Calculated properties

According to HSE06+D3(BJ), TiSSe (space group Cm, no. 8) has a calculated band gap of 0.6 eV.
According to r2SCAN+rVV10, a NiAs-type RhTe(10-11)/hexagonal BN(0001) stack has a shortest distance across of 3.49 Å.
According to HSE06 hybrid DFT, a substitutionally disordered alloy of Sr(Gd<sub>x</sub>Y<sub>1−x</sub>)<sub>2</sub>O<sub>4</sub> (x = 0.875) (space group Pnma, no. 62) has a calculated band gap of 5.1 eV.
At the r2SCAN+rVV10 shifted to the HSE06 gap level, C<sub>9</sub>H<sub>9</sub>N<sub>3</sub>O<sub>6</sub> (space group P-1, no. 2) shows an onset of direct absorption at 1 per μm of 3.44 eV, a calculated onset above band gap of 0.02 eV, an onset of direct absorption at 10 per μm of 3.47 eV, a direct absorption at 589 nm of 0.00 per μm and an efficiency of an ideal solar cell 0.5 μm thick by direct absorption of 1.5 %.
According to r2SCAN+rVV10, BaTeSe (space group Imm2) (remark: has imaginary modes; without LO-TO splitting) has a highest zone-center phonon of 153 cm-1.
At the r2SCAN meta-GGA level, AlGa<sub>3</sub>P<sub>4</sub> (space group P-43m, no. 215) shows a formation energy of -0.6 eV/atom.
According to r2SCAN meta-GGA, Au<sub>4</sub>Cu<sub>2</sub>Sr<sub>3</sub> (space group C2/m, no. 12) (remark: metallic, and in good metals electrons carry most of the heat) has a bulk over shear modulus of 2.59, a longitudinal sound speed of 3.13 km/s, a transverse sound speed of 1.58 km/s, a mean sound speed of 1.77 km/s, a Debye temperature of 182 K and a minimum lattice thermal conductivity of 0.42 W/(m K).
At the GGA-PBEsol level, TaP (space group I4<sub>1</sub>md, no. 109) (biaxial ε<sub>∥</sub> = +3%, (100) plane) shows a reflectance at 589 nm of 49.39 %, a refractive index at 589 nm of 4.103, a refractive index at 193 nm of 2.422 and an extinction coefficient at 193 nm of 2.786.